Computed values

At the r²SCAN with HSE06 band edges level, the point defect v_Ba in Ba2SrTeO6 in R-3 (at the chemical potential limit most favorable to the defect) (remark: further charges may be stable) shows a midgap formation energy of 0.22 eV.
According to r²SCAN+rVV10 with HSE06 band edges, the point defect H_i in CuAsO4 in C2/m (in equilibrium with the competing phases the host would decompose into) has a midgap formation energy of -0.29 eV.
According to r²SCAN with HSE06 band edges, the point defect Si_Ti in Ti2O(PO4)2 in P-1 (Wyckoff position 2i (0.14, 0.38, 0.31), at the chemical potential limit that most favours the defect) has a midgap formation energy of 0.33 eV.
At the r²SCAN with HSE06 band edges level, S on Al's site in Ag2AlBS4 in I-4 (in the growth that favours it most) shows a midgap formation energy of 1.68 eV.